First-principles data

r2SCAN+rVV10 shifted to the HSE06 gap gives K2PdAt4 in P4/mmm a calculated optical absorption onset relative to E_g of 1.37 eV, a photon energy at which the direct absorption coefficient reaches 10 μm⁻¹ of 2.48 eV, an α at 589 nm (direct transitions only) of 0.18 per μm and a maximum theoretical PV efficiency for a 0.5-micrometer-thick absorber (direct absorption only) of 5.5 %.
r2SCAN gives the (0001) face of Rh3Pt8Ge (rhodium platinum germanide) in P-3m1, No. 164 a work function Φ of 5.55 eV.
r2SCAN with HSE06 band edges gives a Bi monovacancy (VBi) in Bi14Mo5O36 (bismuth molybdenum oxide) in C2, No. 5 (site 4c at 0.24 0.0 0.81, in the growth that favours it most) (remark: further charges may be stable) a defect formation energy E^f for a mid-gap Fermi level of 2.32 eV.
r2SCAN predicts that Sc3PtGa3Ge2 (scandium platinum gallium germanide) in P-62m, No. 189 has an unscreened Drude plasma energy of 3.19 eV, a lowest of the three principal unscreened plasma energies of 2.84 eV, a first (lowest) plasmon energy of 15.64 eV, a solar absorptance of an opaque sample of 48 %, a T_lum (film thickness 10 nm) of 18 % and a spectral extent of optical hyperbolicity of 0.00 eV.
r2SCAN+rVV10 gives an orthorhombic IrGe (001)/zircon-type HfSiO4 (100) stack a smallest cross-interface atomic separation of 1.93 angstrom and an interfacial dipole energy of 0.268 eV.
r2SCAN+rVV10 shifted to the HSE06 gap gives Sn2As2Se5 in P-3m1 a static refractive index n(0) of 6.37, a high-frequency relative permittivity of 40.6, a n at 589 nm of 5.14, a long-wavelength birefringence of 0.700, an optical birefringence at 589 nm of 1.646 and a photon energy at which the direct absorption coefficient reaches 1 μm⁻¹ of 0.52 eV.
MGGAC gives Al7As3P4 in R3m, No. 160 a calculated E_gap of 2.06 eV.
r2SCAN gives Ba2Cu5F14 in C2/c a per cent change in a-axis length for a unit-cell volume change of 1 per cent of 0.44, a relative change in lattice constant b (%) for a volume expansion of 1% of 0.07 and a linear strain along c (%) per 1% increase in volume of 0.46.
r2SCAN predicts that CuH4P2O6 in P21/c, No. 14 has a stiffness matrix element C46 of -5.2 GPa.
r2SCAN+rVV10 gives La4Al3GaO12 in P-1 an electron effective mass m* of 0.75 m0.
r2SCAN predicts that FeIr3 intermetallic in Pm-3m, No. 221 has a calculated E_gap of 0.00 eV.
r2SCAN+rVV10 predicts that Im-3m W(110) on Pm-3m Ni3Ge(110), fit 2 has an ideal work of separation (W_sep) of 5.64 J/m^2, a smallest cross-interface atomic separation of 2.45 angstrom and a contact potential of 0.768 eV.
HSE03 gives VCo intermetallic in Pm-3m, No. 221 (+1.5% uniaxial strain along [111]) a magnetization M of 1.01 Bohr magnetons per atom.
r2SCAN+rVV10 gives K2Tl3NpS6 (potassium thallium neptunium sulfide) in C2/m, No. 12 a neptunium 5f occupation number per atom of 3.9, a DOS-weighted average of E − E_VBM over occupied Np 5f states of -0.93 eV, a sulfur 3p occupation number per atom of 4.5 and a DOS-weighted average of E − E_VBM over occupied S 3p states of -1.49 eV.
PET-OMat-S (machine-learned potential) predicts that Hf2RuCu intermetallic in Fm-3m, No. 225 (remark: without LO-TO splitting) has an ω_max(Γ) of 149 cm-1.
r2SCAN+rVV10 with HSE06 band edges predicts that a substitutional Al impurity at the Ge site (AlGe) in CuInGeSe4 in I-4, No. 82 (in the growth that favours it most) has a formation energy E_f of the defect with charge 0 for a Fermi level at the top of the valence band of 0.88 eV and a formation energy E_f of the defect with charge -1 for a Fermi level at the top of the valence band of 0.95 eV.
LDA gives Pb6HgTe7 in I4/mmm (remark: doubtful: it includes the strain energy of another functional's geometry) a formation energy per atom of -0.29 eV per atom.
r2SCAN gives TmZn2 intermetallic in Imma, No. 74 a √⟨u_a²⟩ of Tm at 298 K of 0.090 angstrom, a r.m.s. amplitude of vibration of thulium parallel to the b axis at 298 K of 0.080 angstrom, a Tm c-axis RMS displacement at 298 K of 0.092 angstrom, a √⟨u_a²⟩ of Zn at 298 K of 0.082 angstrom, a r.m.s. amplitude of vibration of zinc parallel to the b axis at 298 K of 0.111 angstrom and a Zn c-axis RMS displacement at 298 K of 0.084 angstrom.
r2SCAN+rVV10 gives Tl3Ce3US8 (thallium cerium uranium sulfide) in R-3m, No. 166 a convex hull distance ΔE_hull of 52 meV atom⁻¹, a cohesive energy of the solid of 5.06 eV per atom, a volumetric mass density of 5.72 g/cc and an energy of formation including the spin-orbit interaction of -1.643 eV per atom.
r2SCAN predicts that Cu2Mg3(AsO4)3 in C2/c, No. 15 has a shear modulus G of 50.2 GPa, a Young modulus of 132 GPa, a Poisson's ratio ν of 0.31, a volumetric mass density of 4.32 g/cc, a modulus of hydrostatic compression of 116 GPa and a universal anisotropy index (5G_V/G_R + K_V/K_R − 6) of 1.2.
r2SCAN gives Sc8RuZn2 in C2/m a stiffness matrix element C11 of 117 GPa, a stiffness matrix element C12 of 50.9 GPa, a stiffness matrix element C13 of 57.0 GPa, a stiffness matrix element C22 of 115 GPa, a stiffness matrix element C23 of 50.3 GPa and a stiffness matrix element C33 of 115 GPa.
G0W0 from r2SCAN (with r2SCAN's spin-orbit coupling added) predicts that Mg3HgSe4 (magnesium mercury selenide) in I-42m, No. 121 has a calculated E_g^dir (G0W0+SOC) of 3.03 eV and a calculated E_g,dir − E_g (G0W0+SOC) of 0.00 eV.
r2SCAN predicts that Rh2TiGa in Fm-3m has a first-neighbor distance r(Rh–Ga) of 2.63 angstrom and a first-neighbor distance r(Rh–Ti) of 2.63 angstrom.
r2SCAN+rVV10 gives a neutral In vacancy in In2S in P31m (site 3c at 0.29 0 0, In-rich) an E_form of 0.20 eV.
r2SCAN predicts that Ni3Zn2 intermetallic in Fdd2, No. 43 has a magnetization M of 0.00 Bohr magnetons per atom.
r2SCAN+rVV10 gives TiSnTe6 (titanium tin telluride) in C2/m, No. 12 a shear modulus G of 14.6 GPa, a Young modulus of 36.5 GPa, a Poisson's ratio ν of 0.25, a volumetric mass density of 6.22 g/cc, a modulus of hydrostatic compression of 22.1 GPa and a universal anisotropy index (5G_V/G_R + K_V/K_R − 6) of 1.7.
r2SCAN predicts that CdO in P63/mmc has a formation energy per atom of -1.21 eV per atom. When CdO (monteponite, Fm-3m) is measured, the formation enthalpy is -61.7 kcal/mol, or -1.34 eV/atom (298 K).
HSE06 predicts that Rh5Al3 intermetallic in Cmmm, No. 65 has a frequency of the lowest Γ-point optical mode (negative values denote imaginary frequencies) of 29.15 cm-1.
r2SCAN+rVV10 gives BaAg2SiSe2S2 in C2, No. 5 a shear modulus G of 18.5 GPa, a Young modulus of 49.0 GPa, a Poisson's ratio ν of 0.32, a volumetric mass density of 5.18 g/cc, a modulus of hydrostatic compression of 42.7 GPa and a universal anisotropy index (5G_V/G_R + K_V/K_R − 6) of 0.70.
r2SCAN+U predicts that a chemically disordered alloy of SrVxRu1−xO3 (x = 0.75) in Pm-3m, No. 221 has a cell volume per atom of 11.6 Å³/atom.
r2SCAN+D3(BJ) predicts that a substitutional Bi impurity at the Te site (BiTe) (site 1 of 3) in Cd4Hg4S5Te3 in Pm, No. 6 (1 in 6) (remark: doubtful: the moment doesn't fit the electron count, so bands are partly filled on this k-mesh) has a total spin moment m_s of the cell of 0.667 μ_B and a highest spin moment of any atom of 0.174 μ_B.
r2SCAN predicts that FeNi14Pd intermetallic in Amm2, No. 38 has a magnetization M of 0.85 Bohr magnetons per atom.